formula  space group  theory  remark  highest zone-center phonon frequency [cm-1]
monoclinic Ag2SiS3  C2/c  r2SCAN  without LO-TO splitting  543